r2SCAN+rVV10 predicts that the Pt(111)/HfIr3(111) interface has a separation work of 5.24 J/m2, a d_min (film–substrate) of 2.72 Å and a work function difference (film minus the substrate) of 0.942 eV.
r2SCAN+rVV10 gives the Au(111)/NdAlO3(11-20) interface (remark: this method failed a lab check: work of separation) a separation work of 0.825 J/m2.
r2SCAN+rVV10 predicts that Mg-terminated cubic perovskite-structured KMgF3(001) covered by Al(111) (remark: this method failed a lab check: a work of adhesion's change between two substrates) has an ideal work of separation (W_sep) of 0.360 J/m2, a work of adhesion Wad (at most 2γ_metal) of 0.363 J/m2 and a Young–Dupré contact angle of 130 degrees.
r2SCAN+rVV10 gives the fcc Co(100)/CaTiO3(010) interface (remark: this method failed a lab check: work of separation) a separation work of 1.79 J/m2.
r2SCAN+rVV10 gives Fm-3m LiCl(100) on Fm-3m SrSe(100) a separation work of 0.304 J/m2, a d_min (film–substrate) of 2.56 Å and an interfacial dipole of -0.138 eV.
r2SCAN+rVV10 gives the SiC(110) (F-43m)/zinc-blende BN(110) interface a separation work of 1.83 J/m2, a d_min (film–substrate) of 1.62 Å and an interfacial dipole of -0.0892 eV.
r2SCAN+rVV10 predicts that R-3m RbSmSe2(10-11) on P63mc ZnO(10-10) has a separation work of 0.642 J/m2, a d_min (film–substrate) of 2.41 Å and an interfacial dipole of -1.40 eV.
r2SCAN+rVV10 predicts that Mg(0001) on B-ended MoB2(0001) (rhombohedral MoB2 structure) has an ideal work of separation (W_sep) of 2.46 J/m2, a work of adhesion Wad (at most 2γ_metal) of 1.33 J/m2, a Young–Dupré contact angle of 0 degrees and an interfacial distance of 2.05 Å.
r2SCAN+rVV10 predicts that the Ca(110)/BaNiO3(10-10) interface (remark: this method failed a lab check: work of separation) has a separation work of 2.91 J/m2.
r2SCAN+rVV10 gives the KNiF3(100)/InP(100) interface a separation work of 1.22 J/m2, a d_min (film–substrate) of 2.14 Å and an interfacial dipole of 0.827 eV.
r2SCAN+rVV10 predicts that the TiRe(100)/K2PdCl4(001) interface (remark: this method failed a lab check: work of separation) has a separation work of 1.97 J/m2.
r2SCAN+rVV10 gives the InSe(0001) (P-6m2)/SrAl4O7(100) interface a separation work of 0.298 J/m2, a d_min (film–substrate) of 2.93 Å and an interfacial dipole of 0.231 eV.
r2SCAN+rVV10 predicts that Fm-3m K2SiF6(110) on Fm-3m NaCl(110), fit 2 has a separation work of 0.417 J/m2, a d_min (film–substrate) of 2.68 Å and an interfacial dipole of -0.887 eV.
r2SCAN+rVV10 gives the Hf(0001)/AlN(0001)A interface, lattice match 3 (remark: this method failed a lab check: work of separation) a separation work of 4.66 J/m2.
r2SCAN+rVV10 gives the LiF(100)/KMnF3(100) interface a separation work of 0.882 J/m2, a d_min (film–substrate) of 2.04 Å and an interfacial dipole of 0.121 eV.
r2SCAN+rVV10 gives Fm-3m Cu(100) on Pnnm CaBr2(100), fit 4 (remark: this method failed a lab check: work of separation) a separation work of 0.496 J/m2.
r2SCAN+rVV10 predicts that bixbyite-structured Sc2O3(110) covered by Rh(111) (remark: this method failed a lab check: a work of adhesion's change between two substrates) has an ideal work of separation (W_sep) of 1.57 J/m2, a work of adhesion Wad (at most 2γ_metal) of 1.57 J/m2 and a Young–Dupré contact angle of 114 degrees.
r2SCAN+rVV10 predicts that the hexagonal YSi2(10-10)/NdN(100) interface (remark: this method failed a lab check: work of separation) has a separation work of 1.50 J/m2.
r2SCAN+rVV10 gives the Cu2CdSiS4(010)/PrSF(001) interface a separation work of 0.42 J/m2, a d_min (film–substrate) of 2.23 Å and an interfacial dipole of 0.09 eV.
r2SCAN+rVV10 gives the Ca3SnO(110)/BiNbO4(110) interface a separation work of 2.11 J/m2, a d_min (film–substrate) of 2.07 Å and an interfacial dipole of -2.27 eV.
r2SCAN+rVV10 predicts that R-3m Bi(01-12) on P42/n Nb3Si(100) has a separation work of 2.16 J/m2, a d_min (film–substrate) of 2.80 Å and a work function difference (film minus the substrate) of 0.45 eV.
r2SCAN+rVV10 gives the NiAl(110)/Te2SO7(110) interface (remark: this method failed a lab check: work of separation) a separation work of 1.22 J/m2.
r2SCAN+rVV10 predicts that Fm-3m Cu(111) on Pm-3m Mg3NF3(100) (remark: this method failed a lab check: work of separation) has a separation work of 1.11 J/m2.
r2SCAN+rVV10 gives the TmTl(100)/V(100) interface, lattice match 3 a separation work of 2.93 J/m2, a d_min (film–substrate) of 2.70 Å and a work function difference (film minus the substrate) of -0.361 eV.
r2SCAN+rVV10 predicts that the Pt(111)/tetragonal GeO2(100) interface (remark: this method failed a lab check: work of separation) has a separation work of 0.740 J/m2.
r2SCAN+rVV10 gives the InTe(111)/Pt2Te3(0001) interface a separation work of 0.52 J/m2, a d_min (film–substrate) of 2.97 Å and a work function difference (film minus the substrate) of -0.51 eV.
r2SCAN+rVV10 predicts that Na(110) on Sr-ended SrHfO3(101) (orthorhombic perovskite structure) (remark: this method failed a lab check: a work of adhesion's change between two substrates) has an ideal work of separation (W_sep) of 0.61 J/m2, a work of adhesion Wad (at most 2γ_metal) of 0.53 J/m2 and a Young–Dupré contact angle of 0 degrees.
r2SCAN+rVV10 predicts that molybdenum disilicide-structured MoSi2(001) covered by Ir(001) (remark: this method failed its lab check) has an ideal work of separation (W_sep) of 5.53 J/m2, a work of adhesion Wad (at most 2γ_metal) of 5.53 J/m2 and a Young–Dupré contact angle of 56 degrees.
r2SCAN+rVV10 gives Fddd TiSi2(010) on P63mc CdSe(10-10) (remark: this method failed a lab check: work of separation) a separation work of 0.94 J/m2.
r2SCAN+rVV10 gives the PtAs2(110)/CuInSe2(110) interface a separation work of 1.23 J/m2, a d_min (film–substrate) of 2.36 Å and an interfacial dipole of -0.04 eV.
r2SCAN+rVV10 predicts that the InAs(100)/CdSnAs2(100) interface, lattice match 3 has a separation work of 1.67 J/m2 and a closest approach of atoms across the junction of 2.61 Å.
r2SCAN+rVV10 predicts that the KNdTe2(10-14)/BP(110) interface has a separation work of 0.755 J/m2, a d_min (film–substrate) of 2.39 Å and an interfacial dipole of -1.18 eV.